Simulation summary

WC run on NaAuSe (Cmme) (remark: doubtful: it includes the strain energy of another functional's geometry) finished: formation energy = -0.56 eV per atom
PBEsol+SOC run on CoPtCu10 (C2/m), at 6 GPa finished: D(E) averaged from about 0.4 eV below to about 0.4 eV above EF = 0.563 states/eV per atom, maximum site-projected spin moment = 1.303 μB, largest orbital moment magnitude on any atom = 0.124 μB
r2SCAN run on LaIr2Ga3 (Cmcm) finished: volume per atom = 18.3 Å³ per atom
r2SCAN run on TiMnRhSi (F-43m) finished: F_vib(50 K) = 48 meV per atom, F_vib(100 K) = 47 meV per atom, F_vib(200 K) = 37 meV per atom, F_vib(298 K) = 18 meV per atom, F_vib(600 K) = -79 meV per atom, F_vib(1000 K) = -267 meV per atom
r2SCAN run on Mg4NiPt3 (I4/mmm), (001) face, terminated by 2 Mg over 2 Pt finished: work function = 2.67 eV
r2SCAN run on Au (R-3m) (remark: doubtful) finished: Fermi-surface average of vF = 13.31 10⁵ m/s
r2SCAN+rVV10 run on La6P3OS2 (C2/m) finished: K0 = 85 GPa
r2SCAN run on CuZn13 (C2/m) finished: ε2^inter(0.5 eV) = 154, ε2^inter(0.75 eV) = 86, ε2^inter(1 eV) = 67, ε2^inter(1.25 eV) = 68, ε2^inter(1.5 eV) = 56, ε2^inter(2 eV) = 35
PBEsol run on CsKAg2Te2 (P-3m1) finished: lowest optical phonon frequency at Γ (imaginary shown as negative) = 35.92 cm-1
GFN1-xTB (tight binding) run on GaAl4P4Sb (C2) finished: volume per atom = 22.4 Å³ per atom
r2SCAN run on YScAgZn (F-43m) finished: Re εr at 633 nm wavelength = -3.6, ε2 at 633 nm = 10
r2SCAN+rVV10 run on TlZnInCl6 (P312) finished: shortest Zn–Cl bond length = 2.46 angstrom, shortest In–Cl bond length = 2.53 angstrom, shortest Tl–Cl bond length = 3.15 angstrom
r2SCAN run on YRh3 (R-3m) finished: L* = 84, a* = 1, b* = 4, C*ab = 4
r2SCAN+rVV10 run on C9H11NOS (P-1) finished: formation energy = -0.08 eV per atom
r2SCAN + SOC run on wurtzite-stannite Cu2CdGeS4 (Pmn21), holes (remark: The undoped crystal's own electrons and holes change the coefficient by 10 μV/K or more up to 10¹⁹ per cm³ at 900 K, and the second set's often at heavier doping and lower temperature too. Those values hang on the gap, and on giving electrons and holes the same relaxation time. r2SCAN usually makes a gap too narrow. HSE06 gives these bands a gap of 1.67 eV) finished: maximum PF/τ at 300 K = 11 ×10¹⁰ W/(m K² s), maximum PF/τ at 600 K = 28 ×10¹⁰ W/(m K² s), maximum PF/τ at 900 K = 43 ×10¹⁰ W/(m K² s)
r2SCAN run on CaSr3S4 (P4/mmm), +3% (100) biaxial strain finished: lowest optical phonon frequency at Γ (imaginary shown as negative) = 62.39 cm-1, average electronic part of the relative permittivity = 4.282, directionally averaged long-wavelength refractive index = 2.069
GW (G₀W₀@HSE06) run on C3H12AlN (R3m) finished: theoretical band gap Eg = 9.17 eV
r2SCAN shifted to the HSE06 gap run on Cu2CdGeSe2S2 (Fmm2) finished: theoretical absorption onset energy minus bandgap = 0.04 eV, photon energy at which the direct absorption coefficient reaches 10 μm⁻¹ = 2.18 eV, direct optical absorption coefficient α at λ = 589 nm = 8.8 per μm, ideal solar cell efficiency for a 0.5 μm thick absorber with direct absorption only = 31.6 %
r2SCAN run on Zr4CoRh3 (Pm) finished: second-order elastic constant C44 = 67.3 GPa, second-order elastic constant C55 = 49.6 GPa, second-order elastic constant C66 = 53.5 GPa, second-order elastic constant C15 = -2.2 GPa, second-order elastic constant C25 = 0.2 GPa, second-order elastic constant C35 = -5.1 GPa
r2SCAN with HSE06 band edges run on Na2LuMoO4(PO4) (Ibca), Zr on Lu's site, in the growth that favours it most (remark: further charges may be stable) finished: formation energy for EF in the middle of the band gap = -0.71 eV
r2SCAN run on V2MoAu (P4/nmm) finished: ε2^inter(3 eV) = 20, ε2^inter(5 eV) = 11
r2SCAN run on AgCrHfS4 (P2/m) finished: mean Cr spin moment together with the spin it induces in its surroundings = 3 μB
r2SCAN+U run on BeNiO3 (P63/mmc) finished: net magnetization = 0.00 Bohr magnetons per atom
r2SCAN+rVV10 run on C9H10EuNO12 (P-1), Eu-151 Mossbauer data finished: isomeric shift of Eu referred to EuF3 = 0.8 mm/s
r2SCAN run on HfZr3Sb2 (P-4m2) finished: volume per atom = 22.5 Å³ per atom
r2SCAN + SOC run on Fe2CoPt (I4/mmm) finished: local orbital moment on Pt for spin quantisation along the c axis = 0.105 μB
HSE06 run on LiCuAl2S4 (I-4) finished: electron effective mass m* = 0.41 m0
r2SCAN run on Pt6In5B2 (P-62m) finished: platinum 5d density of states at the Fermi energy per eV per platinum atom = 0.15, indium 5s density of states at the Fermi energy per eV per indium atom = 0.061, indium 5p density of states at the Fermi energy per eV per indium atom = 0.21, boron 2p density of states at the Fermi energy per eV per boron atom = 0.11
r2SCAN+U+rVV10 run on CsBiVCl6 (P312) finished: local magnetic moment on V = 2.51 μB
r2SCAN with HSE06 band edges run on defect chalcopyrite ZnGa2Se4 (I-4), Va(Se), in the growth regime where the defect forms most readily finished: formation energy for EF in the middle of the band gap = 1.81 eV
r2SCAN run on ScSeS (P-1) finished: second-order elastic constant C24 = -8.1 GPa, second-order elastic constant C25 = -0.2 GPa, second-order elastic constant C26 = 5.6 GPa, second-order elastic constant C34 = 6.3 GPa, second-order elastic constant C35 = 19.8 GPa, second-order elastic constant C36 = 4.9 GPa
r2SCAN+rVV10 run on Sr2IrAl (R3m) finished: intensity reflection coefficient at 450 nm = 50 %, intensity reflection coefficient at 550 nm = 41 %, intensity reflection coefficient at 633 nm = 42 %, intensity reflection coefficient at 650 nm = 41 %